## Tl2UGeTe4 in P2/m
r2SCAN+rVV10 results
CBM effective mass: 5.10 m_e

## C2H4N4S in P21/c
r2SCAN+rVV10 results
CBM effective mass: 3.20 m_e

## NiSc2SnO6 in R3
r2SCAN+U results
CBM effective mass: 0.55 m_e

## Mg2Al2Se5 in P-3m1
HSE06+D3 results
CBM effective mass: 0.20 m_e

## Hf3S4Se2 in P3m1
rev-vdW-DF2 results
CBM effective mass: 0.60 m_e

## Mg2TiO2(BO3) in Pbam
r2SCAN+U results
CBM effective mass: 3.10 m_e

## TlCuPtCl6 in P312
r2SCAN+rVV10 results
CBM effective mass: 1.40 m_e

## BiAlRuO6 in P42nm
DFT-r2SCAN results
CBM effective mass: 0.42 m_e

## C6H4AgNO2 in P21/c
r2SCAN+rVV10 results
CBM effective mass: 2.70 m_e

## C20H14N2 in P-1
r2SCAN+rVV10 results
CBM effective mass: 6.20 m_e

## ordered Mg0.125Cd0.5Zn0.375S in P3m1
DFT-r2SCAN results
CBM effective mass: 0.20 m_e

## C26H18Se2 in P-1, at 4 GPa
DFT (LDA) results
remark: doubtful
CBM effective mass: 4.94 m_e

## C22H34O4 in P-1
r2SCAN+rVV10 results
CBM effective mass: 6.30 m_e

## KNa2Ag3P2 in R-3m
DFT-r2SCAN results
CBM effective mass: 0.31 m_e

## Ga2BPAs2 in Imm2, +2% biaxial strain in the (001) plane
DFT-r2SCAN results
CBM effective mass: 0.29 m_e

## Eu6PoO12 in R-3
DFT-r2SCAN results
CBM effective mass: 5.70 m_e